First-principles data

r²SCAN gives TbNiIn [P-62m] an average vibrational frequency of the terbium atoms of 94 cm-1, an average vibrational frequency of the nickel atoms of 136 cm-1 and an average vibrational frequency of the indium atoms of 117 cm-1.
r2SCAN+U predicts that Sr2FeF6 [P21/c] has an average vibrational frequency of the strontium atoms of 136 cm-1, an average vibrational frequency of the iron atoms of 230 cm-1 and an average vibrational frequency of the fluorine atoms of 255 cm-1.